Formula	Symmetry	Functional	Result
Au2 Ba1 Si1 Te4	I222	r2SCAN+rVV10	electron density of states mass 0.35 m_e; effective density of conduction states at 300 K 5.2e+18 per cm³; distance to the next conduction band 1.60 eV; hole mass 0.37 m_e; hole density of states mass 0.60 m_e; effective density of valence states at 300 K 1.2e+19 per cm³
SrMoO3	Ibam	r2SCAN+U	electron density of states mass 7.0 m_e; effective density of conduction states at 300 K 4.6e+20 per cm³; distance to the next conduction band of its spin 0.00 eV; hole mass 2.8 m_e; hole density of states mass 5.7 m_e; effective density of valence states at 300 K 3.4e+20 per cm³
S4 Sc1 Tl2 Y1	P2/m	r2SCAN+rVV10	electron density of states mass 0.78 m_e; effective density of conduction states at 300 K 1.7e+19 per cm³; distance to the next conduction band 0.13 eV; hole mass 0.36 m_e; hole density of states mass 0.42 m_e; effective density of valence states at 300 K 6.9e+18 per cm³
Au1 K1 Te1	Pmma	r2SCAN+rVV10	electron density of states mass 0.73 m_e; effective density of conduction states at 300 K 1.6e+19 per cm³; distance to the next conduction band 1.12 eV; hole mass 0.51 m_e; hole density of states mass 0.76 m_e; effective density of valence states at 300 K 1.7e+19 per cm³
sodium beryllate	P21/c	r2SCAN	electron density of states mass 0.50 m_e; effective density of conduction states at 300 K 8.9e+18 per cm³; distance to the next conduction band 1.02 eV; hole mass 17 m_e; hole density of states mass 14 m_e; effective density of valence states at 300 K 1.3e+21 per cm³
F6 Rb3 Ru1	P-1	r2SCAN	electron density of states mass 9.0 m_e; effective density of conduction states at 300 K 6.8e+20 per cm³; distance to the next conduction band of its spin 1.68 eV; distance to the conduction bottom of the other spin 1.54 eV; hole density of states mass 25 m_e; effective density of valence states at 300 K 3.2e+21 per cm³
RaMg2H6	P4/mmm	r2SCAN	electron density of states mass 0.40 m_e; effective density of conduction states at 300 K 6.4e+18 per cm³; distance to the next conduction band 1.33 eV; hole mass 0.78 m_e; hole density of states mass 1.3 m_e; effective density of valence states at 300 K 3.6e+19 per cm³
Br3 Cs2 K5 O2	I4/mmm	r2SCAN+rVV10	electron density of states mass 0.40 m_e; effective density of conduction states at 300 K 6.2e+18 per cm³; distance to the next conduction band 0.51 eV; hole mass 2.4 m_e; hole density of states mass 5.7 m_e; effective density of valence states at 300 K 3.4e+20 per cm³